Calculated properties

Cd2Hf5N4 (P63/mmc) | r2SCAN | cell volume (22 atoms) 313.9 Å³ | volume per atom 14.27 Å³
LiCdBiF6 (P3) | PBEsol | unit cell volume 106.9 Å³ | number of formula units Z 1
PbB2HfO6 (R-3) | MACE-MPA-0 (machine-learned potential) | unit-cell volume (hexagonal axes) 378.8 Å³ | number of formula units Z 3
InNbO4 (P-4m2) | MACE-MPA-0 (machine-learned potential) | cell volume (Z = 1) 69.95 Å³
LiNi2As2 (Fmmm) | PBEsol | unit-cell volume (20 atoms) 299.2 Å³
Hf4Co3Ni (R-3m) | r2SCAN | conventional cell volume (hexagonal axes) 381.4 Å³ | number of atoms in the cell 24 | volume per atom 15.89 Å³
SrCaNCl (Imma) | r2SCAN+rVV10 | unit-cell volume 660.5 Å³ | number of atoms in the cell 32 | volume per atom 20.64 Å³
sulvanite-type Cu3TaS4 (P-43m) | PBE | cell volume V 171.3 Å³ | number of atoms in the cell 8
Zr5TaC2N4 (P-6m2) | r2SCAN | volume of the conventional unit cell 145.2 Å³ | number of atoms in the cell 12
La3YO6 (R-3) | MACE-MPA-0 (machine-learned potential) | conventional cell volume (hexagonal axes, Z = 6) 1066 Å³
KLiHfSe3 (Cmcm) | r2SCAN | unit cell volume (Z = 4) 589.0 Å³ | volume per atom 24.54 Å³
LaIrGe (P-6m2) | PET-OMat-S (machine-learned potential) | unit-cell volume 68.16 Å³ | number of atoms in the cell 3